Simulation summary

r²SCAN predicts that the Ni2V2NbTa(211) surface [Amm2] (spin polarisation off) has a surface energy of 2.9 J/m2.

r2SCAN+U predicts that TiAmSiO5 [Cc] has an electron effective mass of 25.00 m_e.

r²SCAN gives Cu5Ca4Ge3 [Cm] a mean Bader basin volume (Ca) of 13.6 Å³, a mean Bader basin volume (Cu) of 19.6 Å³ and a mean Bader basin volume (Ge) of 24.6 Å³.

r2SCAN+rVV10 gives amorphous Zn77Ge13Si10 oxide (remark: a learned potential made the glass) an electronic dielectric constant of 3.68 and a static dielectric constant of 11.5.